Simulation summary

Nb17V6Tc8O16 (space group I4/mmm); r²SCAN; magnetic moment 0.00 μB per formula unit
CaGa (space group Pm-3m); r²SCAN; net magnetic moment 0.00 μB/formula unit